NiAs-type beryllium selenide
functional: PBEsol+D3(BJ)
remark: doubtful: it includes the strain energy of another functional's geometry
energy relative to the zinc blende structure: 339.1 meV/atom